DFT results

Pd2Mg10Sr (space group Fmmm, #69) | r2SCAN | Bader volume averaged over Sr sites 22.0 Å^3 | Bader volume averaged over Mg sites 15.1 Å^3 | Bader volume averaged over Pd sites 45.5 Å^3
V2O3 (space group Pbca, #61) | r2SCAN+U | Bader volume averaged over V sites 8.0 Å^3 | Bader volume averaged over O sites 11.3 Å^3